DFT results

crystal, symmetry, functional, remark, result
Ti2CS, No. 194, r2SCAN+SOC, "The undoped crystal's own electrons and holes change the coefficient by 10 μV/K or more up to 10²¹ per cm³ at 300 K, up to 10²¹ at 600 K and up to 10²¹ at 900 K, and the second set's often at heavier doping and lower temperature too. Those values, of which some even have their sign reversed, hang on the overlap, and on giving electrons and holes the same relaxation time. r2SCAN can close a real gap", intrinsic Seebeck coefficient at 300 K -23 uV/K; intrinsic Seebeck coefficient at 600 K -29 uV/K; intrinsic Seebeck coefficient at 900 K -28 uV/K
chalcopyrite GaAgTe2, -, HSE06+SOC, -, undoped thermopower at 600 K with ∇T along a -553 uV/K; undoped thermopower at 900 K with ∇T along a -345 uV/K; intrinsic c-axis thermopower at 600 K -503 uV/K; intrinsic c-axis thermopower at 900 K -339 uV/K
LiSbS2, No. 15, HSE06+SOC, -, intrinsic Seebeck coefficient at 600 K -38 uV/K; intrinsic Seebeck coefficient at 900 K -77 uV/K
BiMgSr2P, No. 36, r2SCAN+SOC, "The undoped crystal's own electrons and holes change the coefficient by 10 μV/K or more up to 10¹⁸ per cm³ at 900 K, and the second set's often at heavier doping and lower temperature too. Those values hang on the gap, and on giving electrons and holes the same relaxation time. r2SCAN usually makes a gap too narrow. HSE06 gives these bands a gap of 0.95 eV", intrinsic Seebeck coefficient at 600 K -23 uV/K; intrinsic Seebeck coefficient at 900 K -55 uV/K
ordered BaTe0.2S0.8, No. 12, r2SCAN+SOC, -, intrinsic Seebeck coefficient at 900 K -711 uV/K
AuF, No. 11, r2SCAN+SOC, "The undoped crystal's own electrons and holes change the coefficient by 10 μV/K or more up to 10²⁰ per cm³ at 300 K, up to 10²⁰ at 600 K and up to 10²⁰ at 900 K, and the second set's often at heavier doping and lower temperature too. Those values hang on the overlap, and on giving electrons and holes the same relaxation time. r2SCAN can close a real gap. HSE06 gives these bands a gap of 0.23 eV", Seebeck coefficient S of the undoped material at 300 K along the principal axis of lowest conductivity -188 uV/K; Seebeck coefficient S of the undoped material at 600 K along the principal axis of lowest conductivity -232 uV/K; Seebeck coefficient S of the undoped material at 900 K along the principal axis of lowest conductivity -246 uV/K
IrScGe, No. 62, r2SCAN+SOC, "The undoped crystal's own electrons and holes change the coefficient by 10 μV/K or more up to 10²¹ per cm³ at 300 K, up to 10²¹ at 600 K and up to 10²¹ at 900 K, and the second set's often at heavier doping and lower temperature too. Those values, of which some even have their sign reversed, hang on the overlap, and on giving electrons and holes the same relaxation time. HSE06 gives these bands no gap", intrinsic Seebeck coefficient at 300 K -3 uV/K; intrinsic Seebeck coefficient at 600 K -4 uV/K; intrinsic Seebeck coefficient at 900 K -5 uV/K
Cu2InAlTe4, I-42m, HSE06+SOC, -, intrinsic Seebeck coefficient at 600 K -346 uV/K; intrinsic Seebeck coefficient at 900 K -233 uV/K